BEEF-vdW predicts that Ti₅FeOs₂O (space group P4/mmm, #123) (compare: mixture) has a DFT formation energy E_form (BEEF-vdW) of -0.971 eV per atom, a standard deviation σ_BEEF of the formation energy E_f of 0.099 eV per atom, an ensemble spread of the energy of decomposition into competing phases of 10 meV per atom and an ensemble probability of stability against decomposition into its competing phases of 0.00 %.